Q: What does GGA-PBEsol give for Sr2TiRuO6 [P4/mmm] (remark: doubtful)?
A: The magnetic moment is 0.00 μB per formula unit.

Task: estimate the r2SCAN meta-GGA result for Cu2SiO3 [Cmc21].
Answer: magnetic moment 0.00 μB per formula unit

Task: estimate the HSEsol result for EuAg3MgIr3(SO4)8 [C2/m, no. 12] (remark: the magnetic order is undecided).
Answer: magnetic moment 7.00 μB per formula unit

Task: estimate the AM05 result for CoRu5Sn6 [C2/m, no. 12] (remark: another spin order may be lower).
Answer: magnetic moment 2.71 μB per formula unit

Task: estimate the r2SCAN meta-GGA result for Sc4Rh7Si6 [Im-3m, no. 229].
Answer: magnetic moment 0.00 μB per formula unit

Task: estimate the DFT-LDA result for Sr3Cr2O8 [C2, no. 5].
Answer: magnetic moment 2.00 μB per formula unit

Task: estimate the HSEsol result for Pr2O2Se (praseodymium oxyselenide) [P-3m1, no. 164] (remark: other calculations of this phase find no net moment).
Answer: magnetic moment 4.0 μB per formula unit

Task: estimate the r2SCAN meta-GGA result for CsB3O5 (caesium triborate) [Cc, no. 9].
Answer: magnetic moment 0.00 μB per formula unit

Task: estimate the r2SCAN+rVV10 result for Cs2PdH4 [P4_2/mnm, no. 136].
Answer: magnetic moment 0.00 μB per formula unit

Task: estimate the GGA-PBE result for TbOs2Si2 [I4/mmm] (remark: 4f moments left out).
Answer: magnetic moment 0.00 μB per formula unit

Task: estimate the r2SCAN meta-GGA result for Na4LiAu3O4 [Pmn2_1, no. 31].
Answer: magnetic moment 0.00 μB per formula unit

Q: What does GGA-PBEsol give for CrTi6C4Nb [P-6m2, no. 187] (remark: doubtful: the run may have ended in a false, metastable or unconverged electronic or spin state)?
A: The magnetic moment is 0.00 μB per formula unit.

Task: estimate the r2SCAN meta-GGA result for MnFeHfGa2 [I-4m2] (remark: another spin order may be lower).
Answer: magnetic moment 4.93 μB per formula unit

Q: What does r2SCAN+rVV10 give for K5O2Cl2 [C2/m, no. 12]?
A: The magnetic moment is 1.00 μB per formula unit.

Task: estimate the r2SCAN+U result for FeTiSiO5 [Cc].
Answer: magnetic moment 0.00 μB per formula unit

Q: What does GGA-PBEsol give for Fe2AlB2 [Cmmm]?
A: The magnetic moment is 2.56 μB per formula unit.

Q: What does optB86b-vdW give for Ni7Al [Fm-3m, no. 225]?
A: The magnetic moment is 2.41 μB per formula unit.

Q: What does r2SCAN meta-GGA give for SrEu3O4 [Pm-3m, no. 221]?
A: The magnetic moment is 20.99 μB per formula unit.

Task: estimate the r2SCAN+rVV10 result for Sc4C2S [Cmcm, no. 63].
Answer: magnetic moment 0.00 μB per formula unit

Q: What does r2SCAN meta-GGA give for Na3F5 [P-3m1, no. 164]?
A: The magnetic moment is 0.00 μB per formula unit.

Task: estimate the r2SCAN+rVV10 result for ErBiCl6 [C2, no. 5] (remark: 4f moments left out).
Answer: magnetic moment 0.00 μB per formula unit

Q: What does r2SCAN meta-GGA give for GdPt2Ge2 [P4/nmm, no. 129]?
A: The magnetic moment is 0.00 μB per formula unit.

Task: estimate the r2SCAN meta-GGA result for marcasite-type RuP2 [Pnnm].
Answer: magnetic moment 0.00 μB per formula unit

Task: estimate the optB86b-vdW result for magnesiochromite (magnesium chromite) (remark: in its own antiferromagnetic order).
Answer: magnetic moment 0.00 μB per formula unit

Q: What does GGA-PBEsol give for Ta3Mo3N4 [Amm2, no. 38]?
A: The magnetic moment is 0.00 μB per formula unit.

Task: estimate the r2SCAN meta-GGA result for ZnAl2GeN4 [Pmn21].
Answer: magnetic moment 0.00 μB per formula unit

Task: estimate the r2SCAN meta-GGA result for CrW3Sb8 [P422, no. 89] (remark: not the ground state).
Answer: magnetic moment 3.2 μB per formula unit

Q: What does r2SCAN+rVV10 give for InTe2 [Pnma]?
A: The magnetic moment is 0.00 μB per formula unit.

Task: estimate the r2SCAN meta-GGA result for Ti5HgB8 [P-6m2, no. 187].
Answer: magnetic moment 0.00 μB per formula unit

Q: What does rev-vdW-DF2 give for La2GeI2 [R-3m, no. 166]?
A: The magnetic moment is 0.00 μB per formula unit.

Q: What does r2SCAN meta-GGA give for ScW4B5 [Cmcm, no. 63]?
A: The magnetic moment is 0.00 μB per formula unit.

Task: estimate the GGA-PBE result for TiAl2GaO6 [R3, no. 146] (remark: another spin order may be lower).
Answer: magnetic moment 1.0 μB per formula unit